First-principles data

* ZnBi2F8 (C2/m): r2SCAN+rVV10 unit cell volume 311.8 Å³, number of atoms in the cell 22
* Ca6Sc2Cu3Au5 (I4mm, No. 107): r²SCAN cell volume V 698.5 Å³, number of atoms in the cell 32
* InAlPSb (R3m, No. 160): SevenNet-l3i5 (machine-learned potential) cell volume V (hexagonal axes) 342.2 Å³, number of formula units Z 3, volume per atom 28.52 Å³
* MnF3 (Pm-3m): r2SCAN+rVV10 cell volume V (Z = 1) 55.58 Å³